DFT results

- CsRbGd2Te4 in P-6m2: r2SCAN+rVV10 net magnetization 0.00 μB/atom
- GeSb₄Se₄ in P-3m1, trigonal: r2SCAN+rVV10 net magnetization 0.00 μB/atom
- Mn₃Ge in Pm-3m, cubic, +3% axial strain along [001] at fixed cross-section: TM net magnetization 1.40 μB/atom [lab value: unstrained Mn3Ge (D0_22, I4/mmm): saturation moment per atom = 0.23 μB (298 K, composition Mn3.4Ge)]
- K₃CaPu₂O₉ in P-3m1, trigonal: r2SCAN net magnetization 0.07 μB/atom
- SrCoZn₃ in Pm-3m, cubic: r2SCAN net magnetization 0.00 μB/atom
- Tl₂PbTcCl₈ in P-1, triclinic: r2SCAN+rVV10 net magnetization 0.00 μB/atom
- Mg2SnSiP4 in I-4: HSE06 net magnetization 0.00 μB/atom
- Cu2Cr2O7 in C2/c: r2SCAN+U net magnetization 0.00 μB/atom
- GdPd in Cmcm, orthorhombic: r2SCAN net magnetization 3.72 μB/atom
- Rb₃Co₂F₉ in C2, monoclinic: r2SCAN+U net magnetization 0.00 μB/atom
- VN₂F₄ in P2/m, monoclinic: r2SCAN+U+rVV10 net magnetization 0.14 μB/atom
- LuV₂O₆ in P-1, triclinic: r2SCAN+U net magnetization 0.00 μB/atom
- thiospinel CoRh2S4 in Fd-3m: r2SCAN net magnetization 0.00 μB/atom
- Ir₂VTe₆ in C2/m, monoclinic: r2SCAN net magnetization 0.00 μB/atom
- NbAl2Co in I4/mmm, spins ferromagnetic: r2SCAN net magnetization 0.87 μB/atom
- 1T-VSe₂: r2SCAN+rVV10 net magnetization 0.36 μB/atom